compound & space group & method & energy offset between the first and second valence bands [eV] \\
\hline
C12H18O2S & P-1 & r²SCAN+rVV10 & 0.03 \\
Al2Si2O7 & C2/c & r2SCAN & 0.00 \\